Simulation summary

| Crystal | Functional | Remark | Result |
|---|---|---|---|
| amorphous Ge35Te65 | a learned potential | - | mass per unit volume 5.313 g/cm3; atomic density (N) 29.529 atoms/nm³; average CN 2.821 |
| amorphous Ge$_{0.38}$Se$_{0.57}$S$_{0.05}$ | r2SCAN+rVV10 | a learned potential made the glass | density (d) 4.242 g/cm3; elastic modulus 20.223 GPa; mean coordination number (MCN) 2.743; mean bond distance 2.383 Å; E$_{form}$ -0.196 eV atom⁻¹ |